LDA predicts that NaSi3Ge3 (space group Cmc21, #36) (remark: doubtful: the cell and its end members may not have kept one structure) has a ΔE_mix vs. Cmcm NaSi6 and Cmcm NaGe6 of 25.27 meV atom⁻¹.